With r²SCAN, we obtain for BiAg2Mg2 (space group P4/mbm) a unscreened plasma energy of free electrons of 6.92 eV, a least unscreened plasma energy over polarisations of 6.54 eV, a lowest plasmon of 10.74 eV, a plasmonic quality −ε1/ε2 at 633 nm of 0.88, a sunlight absorbed by an opaque piece of 22 % and a daylight through a 10 nm film of 18 %.
With r²SCAN, we obtain for Au2PtLa3 (space group Immm) a unscreened plasma energy of free electrons of 3.83 eV, a least unscreened plasma energy over polarisations of 3.67 eV, a plasmonic quality −ε1/ε2 at 633 nm of 1.8, a sunlight absorbed by an opaque piece of 33 % and a daylight through a 10 nm film of 49 %.
With r²SCAN, we obtain for MoTaHf (space group Amm2) a unscreened plasma energy of free electrons of 3.70 eV, a least unscreened plasma energy over polarisations of 1.93 eV, a lowest plasmon of 21.11 eV, a sunlight absorbed by an opaque piece of 37 %, a daylight through a 10 nm film of 14 % and a width of hyperbolic range of 0.00 eV.
Calculations on AmOI (space group P4/nmm) with r2SCAN+rVV10 yield a unscreened plasma energy of free electrons of 0.50 eV, a least unscreened plasma energy over polarisations of 0.07 eV, a lowest plasmon of 15.24 eV, a sunlight absorbed by an opaque piece of 84 %, a daylight through a 10 nm film of 90 % and a width of hyperbolic range of 0.00 eV.